crystal	space group	theory	ħω_p (intraband, unscreened) [eV]	minimum Drude plasma frequency over polarization directions [eV]	energy of the lowest plasmon mode [eV]	localized surface plasmon resonance quality factor −ε1/ε2 at 633 nm	αs (opaque sample) [%]	daylight transmittance of a 10 nm film [%]
BaPd₂In₂ intermetallic	I4/mmm	DFT (r2SCAN)	4.29	1.89	10.09	1.1	33	47